Computed values

formula	symmetry	case	method	formation energy [eV per atom]
Bi3GaHf2	#115	-	DFT-r2SCAN	-0.20
AlTiCeLaO6	#146	-	MACE-MPA-0 (machine-learned potential)	-3.35
Ca4Bi1.467As0.533O	#139	disordered solid solution	r2SCAN+rVV10	-1.81
orthorhombic MnCoSi	Pnma	-	DFT-r2SCAN	-0.46